We ran SevenNet-l3i5 (machine-learned potential) on rhombohedral Hf4ZrCN4 in R3m and found that its cell volume (hexagonal axes, Z = 3) is 359.5 Å³. When orthorhombic mercuric chloride (HgCl2) in Pnma is calculated with MS2, the cell volume (12 atoms) is 347.4 Å³ and the volume per atom is 28.95 Å³. When triclinic C5H6N2S5 in P-1 is calculated with r2SCAN+D3(BJ)-ATM, the cell volume (36 atoms) is 506.7 Å³. We ran rev-vdW-DF2 on monoclinic CuP2CrSe6 in C2 and found that its cell volume (Z = 2) is 441.6 Å³.